Simulation summary

compound & symmetry & system & method & azimuthally averaged tensile surface stress [N/m] \\
\hline
Heusler Rh2MnGe & Fm-3m & (111) surface, ending in half a plane of Mn over Rh & r2SCAN & 2.7 \\